First-principles data

[r2SCAN] RaHfTeO6 [P-31c]: tellurium electric field gradient (Vzz) = -0.162 ×10²¹ V/m², EFG asymmetry parameter η at the Te site = 0.00, oxygen electric field gradient (Vzz) = 10.0 ×10²¹ V/m², EFG asymmetry parameter η at the O site = 0.12, magnitude of e²qQ/h at the O site = 6.19 MHz, position of the highest-frequency peak in the oxygen NQR spectrum = 1.85 MHz
[r2SCAN+rVV10] La6P3TeS2 [C2/m]: tellurium electric field gradient (Vzz) = -2.06 ×10²¹ V/m², EFG asymmetry parameter η at the Te site = 0.77, sulfur electric field gradient (Vzz) = 0.29 ×10²¹ V/m², EFG asymmetry parameter η at the S site = 0.66, magnitude of e²qQ/h at the S site = 0.481 MHz, position of the highest-frequency peak in the sulfur NQR spectrum = 0.257 MHz
[r2SCAN+rVV10] K2BiHCl6 [P1]: bismuth electric field gradient (Vzz) = -9.47 ×10²¹ V/m², EFG asymmetry parameter η at the Bi site = 0.96, magnitude of e²qQ/h at the Bi site = 96.7 MHz, position of the highest-frequency peak in the bismuth NQR spectrum = 14.8 MHz, hydrogen electric field gradient (Vzz) = 0.71 ×10²¹ V/m², EFG asymmetry parameter η at the H site = 0.03
[r2SCAN+rVV10] La2CuSe [Cmcm]: copper electric field gradient (Vzz) = 5.75 ×10²¹ V/m², EFG asymmetry parameter η at the Cu site = 0.00, magnitude of e²qQ/h at the Cu site = 30.6 MHz, position of the highest-frequency peak in the copper NQR spectrum = 15.3 MHz, selenium electric field gradient (Vzz) = -0.99 ×10²¹ V/m², EFG asymmetry parameter η at the Se site = 0.16
[r2SCAN] Pd6CuAl5 [Immm]: copper electric field gradient (Vzz) = -0.23 ×10²¹ V/m², EFG asymmetry parameter η at the Cu site = 0.59, magnitude of e²qQ/h at the Cu site = 1.21 MHz, position of the highest-frequency peak in the copper NQR spectrum = 0.637 MHz
[r2SCAN] Zr2Mn5AlB2 [P4/mbm]: zirconium electric field gradient (Vzz) = 3.22 ×10²¹ V/m², EFG asymmetry parameter η at the Zr site = 0.64, magnitude of e²qQ/h at the Zr site = 13.7 MHz, position of the highest-frequency peak in the zirconium NQR spectrum = 3.84 MHz, aluminum electric field gradient (Vzz) = 0.70 ×10²¹ V/m², EFG asymmetry parameter η at the Al site = 0.00
[r2SCAN+rVV10] USbSe4 [C2/m]: antimony electric field gradient (Vzz) = 5.92 ×10²¹ V/m², EFG asymmetry parameter η at the Sb site = 0.57, magnitude of e²qQ/h at the Sb site = 77.8 MHz, position of the highest-frequency peak in the antimony NQR spectrum = 22.1 MHz
[r2SCAN] Au7Zn2Al [P3m1]: aluminum electric field gradient (Vzz) = 1.88 ×10²¹ V/m², EFG asymmetry parameter η at the Al site = 0.00, magnitude of e²qQ/h at the Al site = 6.66 MHz, position of the highest-frequency peak in the aluminum NQR spectrum = 2.00 MHz
[r2SCAN] Hf4CoCu [P4/mmm]: cobalt electric field gradient (Vzz) = -1.78 ×10²¹ V/m², EFG asymmetry parameter η at the Co site = 0.00, magnitude of e²qQ/h at the Co site = 18.1 MHz, position of the highest-frequency peak in the cobalt NQR spectrum = 3.87 MHz, copper electric field gradient (Vzz) = -3.82 ×10²¹ V/m², EFG asymmetry parameter η at the Cu site = 0.00
[r2SCAN] Zr2Mo3Mn [R-3m]: zirconium electric field gradient (Vzz) = -2.71 ×10²¹ V/m², EFG asymmetry parameter η at the Zr site = 0.00, magnitude of e²qQ/h at the Zr site = 11.5 MHz, position of the highest-frequency peak in the zirconium NQR spectrum = 3.46 MHz, molybdenum electric field gradient (Vzz) = -3.72 ×10²¹ V/m², EFG asymmetry parameter η at the Mo site = 0.62
[r2SCAN+U+rVV10] MnZrF6 [C2/m]: manganese electric field gradient (Vzz) = 4.02 ×10²¹ V/m², EFG asymmetry parameter η at the Mn site = 0.31, magnitude of e²qQ/h at the Mn site = 32.1 MHz, position of the highest-frequency peak in the manganese NQR spectrum = 9.46 MHz, zirconium electric field gradient (Vzz) = 9.11 ×10²¹ V/m², EFG asymmetry parameter η at the Zr site = 0.84
[r2SCAN] Rh2TiIn [I4/mmm]: indium electric field gradient (Vzz) = -0.89 ×10²¹ V/m², EFG asymmetry parameter η at the In site = 0.00, magnitude of e²qQ/h at the In site = 16.6 MHz, position of the highest-frequency peak in the indium NQR spectrum = 2.76 MHz
[r2SCAN+rVV10] C3H5N3O5Sr [Ima2]: strontium electric field gradient (Vzz) = -3.71 ×10²¹ V/m², EFG asymmetry parameter η at the Sr site = 0.70, magnitude of e²qQ/h at the Sr site = 27.4 MHz, position of the highest-frequency peak in the strontium NQR spectrum = 4.37 MHz
[r2SCAN+rVV10] Na3Ba2EuBiSb2 [Amm2]: antimony electric field gradient (Vzz) = -2.99 ×10²¹ V/m², EFG asymmetry parameter η at the Sb site = 0.84, magnitude of e²qQ/h at the Sb site = 39.2 MHz, position of the highest-frequency peak in the antimony NQR spectrum = 10.6 MHz
[r2SCAN] Nb4SiSb2 [I4/mcm]: antimony electric field gradient (Vzz) = 6.57 ×10²¹ V/m², EFG asymmetry parameter η at the Sb site = 0.29, magnitude of e²qQ/h at the Sb site = 86.2 MHz, position of the highest-frequency peak in the antimony NQR spectrum = 25.4 MHz
[r2SCAN] Zr6FeAl2 [P-62m]: iron electric field gradient (Vzz) = 7.30 ×10²¹ V/m², EFG asymmetry parameter η at the Fe site = 0.01, aluminum electric field gradient (Vzz) = 3.04 ×10²¹ V/m², EFG asymmetry parameter η at the Al site = 0.01, magnitude of e²qQ/h at the Al site = 10.8 MHz, position of the highest-frequency peak in the aluminum NQR spectrum = 3.24 MHz
[r2SCAN+rVV10] RbK3Ag2Bi2 [Pm]: rubidium electric field gradient (Vzz) = -2.70 ×10²¹ V/m², EFG asymmetry parameter η at the Rb site = 0.32, magnitude of e²qQ/h at the Rb site = 8.72 MHz, position of the highest-frequency peak in the rubidium NQR spectrum = 4.43 MHz, silver electric field gradient (Vzz) = -17.8 ×10²¹ V/m², EFG asymmetry parameter η at the Ag site = 0.16
[r2SCAN] NbNiB2 [Pnma]: niobium electric field gradient (Vzz) = 2.60 ×10²¹ V/m², EFG asymmetry parameter η at the Nb site = 0.08, magnitude of e²qQ/h at the Nb site = 20.1 MHz, position of the highest-frequency peak in the niobium NQR spectrum = 3.35 MHz, nickel electric field gradient (Vzz) = -0.65 ×10²¹ V/m², EFG asymmetry parameter η at the Ni site = 0.28
[r2SCAN] Sc6Te2S [C2/m]: tellurium electric field gradient (Vzz) = -10.7 ×10²¹ V/m², EFG asymmetry parameter η at the Te site = 0.05, sulfur electric field gradient (Vzz) = -1.34 ×10²¹ V/m², EFG asymmetry parameter η at the S site = 0.27, magnitude of e²qQ/h at the S site = 2.25 MHz, position of the highest-frequency peak in the sulfur NQR spectrum = 1.14 MHz
[r2SCAN] Au5AlBi [P4/mmm]: aluminum electric field gradient (Vzz) = 0.02 ×10²¹ V/m², bismuth electric field gradient (Vzz) = 19.7 ×10²¹ V/m², EFG asymmetry parameter η at the Bi site = 0.00, magnitude of e²qQ/h at the Bi site = 201 MHz, position of the highest-frequency peak in the bismuth NQR spectrum = 33.5 MHz
[r2SCAN] CeMg2P2 [P-3m1]: magnesium electric field gradient (Vzz) = 0.05 ×10²¹ V/m², EFG asymmetry parameter η at the Mg site = 0.24, magnitude of e²qQ/h at the Mg site = 0.224 MHz, position of the highest-frequency peak in the magnesium NQR spectrum = 0.067 MHz, phosphorus electric field gradient (Vzz) = -0.09 ×10²¹ V/m², EFG asymmetry parameter η at the P site = 0.00
[r2SCAN+rVV10] NiCo2Se6 [C2/m]: nickel electric field gradient (Vzz) = 1.44 ×10²¹ V/m², EFG asymmetry parameter η at the Ni site = 0.06, magnitude of e²qQ/h at the Ni site = 5.66 MHz, position of the highest-frequency peak in the nickel NQR spectrum = 2.83 MHz, cobalt electric field gradient (Vzz) = 3.27 ×10²¹ V/m², EFG asymmetry parameter η at the Co site = 0.02
[r2SCAN] BaAgGaSn2 [I-4m2]: barium electric field gradient (Vzz) = 2.40 ×10²¹ V/m², EFG asymmetry parameter η at the Ba site = 0.00, magnitude of e²qQ/h at the Ba site = 13.7 MHz, position of the highest-frequency peak in the barium NQR spectrum = 6.85 MHz, silver electric field gradient (Vzz) = -3.68 ×10²¹ V/m², EFG asymmetry parameter η at the Ag site = 0.00
[r2SCAN+U] K2Fe(SO4)F3 [Pbcn]: potassium electric field gradient (Vzz) = -1.55 ×10²¹ V/m², EFG asymmetry parameter η at the K site = 0.90, magnitude of e²qQ/h at the K site = 2.27 MHz, position of the highest-frequency peak in the potassium NQR spectrum = 1.28 MHz, iron electric field gradient (Vzz) = -5.91 ×10²¹ V/m², EFG asymmetry parameter η at the Fe site = 0.74
[r2SCAN+rVV10] SnSbF5 [Pbcm]: tin electric field gradient (Vzz) = -16.9 ×10²¹ V/m², EFG asymmetry parameter η at the Sn site = 0.07, antimony electric field gradient (Vzz) = -33.8 ×10²¹ V/m², EFG asymmetry parameter η at the Sb site = 0.04, magnitude of e²qQ/h at the Sb site = 443 MHz, position of the highest-frequency peak in the antimony NQR spectrum = 133 MHz
[r2SCAN] AgSb5O13 [Cmcm]: silver electric field gradient (Vzz) = -5.67 ×10²¹ V/m², EFG asymmetry parameter η at the Ag site = 0.99
[r2SCAN] Hf4TiPd [P4/mmm]: titanium electric field gradient (Vzz) = -0.18 ×10²¹ V/m², EFG asymmetry parameter η at the Ti site = 0.00, magnitude of e²qQ/h at the Ti site = 1.06 MHz, position of the highest-frequency peak in the titanium NQR spectrum = 0.227 MHz, palladium electric field gradient (Vzz) = -5.47 ×10²¹ V/m², EFG asymmetry parameter η at the Pd site = 0.00
[r2SCAN+rVV10] PbInSnBr5 [C2/c]: tin electric field gradient (Vzz) = -7.97 ×10²¹ V/m², EFG asymmetry parameter η at the Sn site = 0.27
[r2SCAN] BaLaMg2In2 [P-3m1]: barium electric field gradient (Vzz) = -7.13 ×10²¹ V/m², EFG asymmetry parameter η at the Ba site = 0.00, magnitude of e²qQ/h at the Ba site = 40.7 MHz, position of the highest-frequency peak in the barium NQR spectrum = 20.3 MHz, lanthanum electric field gradient (Vzz) = 2.97 ×10²¹ V/m², EFG asymmetry parameter η at the La site = 0.00
[r2SCAN] La2Ag5Zn3 [Ibam]: lanthanum electric field gradient (Vzz) = -2.12 ×10²¹ V/m², EFG asymmetry parameter η at the La site = 0.32, magnitude of e²qQ/h at the La site = 10.6 MHz, position of the highest-frequency peak in the lanthanum NQR spectrum = 2.24 MHz
[r2SCAN] RbCr5Se8 [C2/m]: rubidium electric field gradient (Vzz) = 4.73 ×10²¹ V/m², EFG asymmetry parameter η at the Rb site = 0.68, magnitude of e²qQ/h at the Rb site = 15.3 MHz, position of the highest-frequency peak in the rubidium NQR spectrum = 8.20 MHz
[r2SCAN] Cu4AgAu3 [I4/mmm]: copper electric field gradient (Vzz) = 0.77 ×10²¹ V/m², EFG asymmetry parameter η at the Cu site = 0.81, magnitude of e²qQ/h at the Cu site = 4.09 MHz, position of the highest-frequency peak in the copper NQR spectrum = 2.26 MHz, silver electric field gradient (Vzz) = 3.59 ×10²¹ V/m², EFG asymmetry parameter η at the Ag site = 0.00